Calculated properties

crystal	space group	functional	total spin moment [μB/formula unit]
orthorhombic ZrLu2CaTe6	Fdd2	r2SCAN+rVV10	0.00